DFT results

1. rhombohedral KNbO3 (space group R3m), +1.5% shear strain between [11-20] and [1-100]: mBEEF computed energy gap 3.3 eV
2. hexagonal Hf$_3$PtCu$_2$Zn$_3$ (space group P-62m): DFT (r2SCAN) computed energy gap 0.0 eV
3. trigonal Ca$_3$Ga$_2$Ge$_4$O$_{14}$ (calcium gallogermanate) (space group P321): DFT (r2SCAN) computed energy gap 3.5 eV
4. Cs3Ca2US6 (space group C2/m): hybrid DFT (HSE06) computed energy gap 2.9 eV
5. Mo3PtB4 (space group Pmmm): hybrid DFT (HSE06) computed energy gap 0.0 eV
6. Cs2InAlSe4 (space group C2): hybrid DFT (HSE06) computed energy gap 3.3 eV
7. orthorhombic Sr$_4$AlGe$_3$ (space group Pmm2): DFT (r2SCAN) computed energy gap 0.0 eV
8. hexagonal GdScO$_3$ (gadolinium scandate) (space group P6$_3$/mmc): hybrid DFT (HSE06) computed energy gap 4.7 eV
9. monoclinic CrICl$_2$ (space group C2/m): r2SCAN+U+rVV10 computed energy gap 1.9 eV
10. tetragonal ScVCu$_4$Zn$_2$ (space group P4/mmm): DFT (r2SCAN) computed energy gap 0.0 eV
11. tetragonal VRu$_3$Si$_2$ (space group P4/mmm): DFT (r2SCAN) computed energy gap 0.0 eV
12. tetragonal Zr$_2$RuGe$_2$ (space group P4/mbm): HSEsol computed energy gap 0.0 eV
13. tetragonal Au$_2$GaSb(110) surface (space group I-42d), slab thickness = 9.6 Å: HISS computed energy gap 0.0 eV
14. tetragonal Pt$_4$Ag$_3$Sn (space group I4/mmm), under biaxial strain of +2.4% in the (110) plane: r2SCAN+rVV10 computed energy gap 0.0 eV
15. cubic Ba$_2$RuInO$_6$ (space group Fm-3m), under biaxial strain of +0.5% in the (111) plane: DFT (PBEsol) (remark: not the ground state) computed energy gap 0.3 eV
16. orthorhombic IrSbS$_3$ (space group Pnma): hybrid DFT (HSE06) computed energy gap 1.1 eV